First-principles data

TiO2 in C2/m, no. 12 was studied in HSE06 hybrid DFT, where its formation enthalpy equals -3.2 eV per atom. When TiO2 (phase not stated) is measured, the formation enthalpy is -944.7 kJ/mol (298 K).